DFT results

At the optB88-vdW level, MgPbBi2 (P4/mmm, #123) shows a unit cell volume of 121.8 Å³, a number of atoms in the cell of 4 and a volume per atom of 30.44 Å³.
According to r2SCAN, SrLa3Al8 (R3m) has a unit cell volume (hexagonal axes) of 812.9 Å³, a number of atoms in the cell of 36 and a volume per atom of 22.58 Å³.
At the r2SCAN+U level, Ag2MnPdF6 (P4/mmm) shows a unit cell volume of 144.7 Å³, a number of atoms in the cell of 10 and a volume per atom of 14.47 Å³.
According to r2SCAN+rVV10, LaTiBi3 (Pbcm, #57) has a unit cell volume (Z = 4) of 574.8 Å³ and a volume per atom of 28.74 Å³.